When Ba2Nd2Fe4O11 (barium neodymium iron oxide) (space group No. 65) is calculated with r²SCAN+U (on a learned potential's structures, which DFT didn't relax again where its forces were small, with any size correction from that potential's own relaxations), the 3D percolation barrier for interstitial H migration is 1.18 eV.